DFT results

With r2SCAN+rVV10, we obtain for VSCl (P-3m1, trigonal) a unit-cell volume (6 atoms) of 120.1 Å³.
Calculations on VAlGe (Fdd2, orthorhombic) with r2SCAN+rVV10 yield a volume of the conventional unit cell (Z = 8) of 345.4 Å³.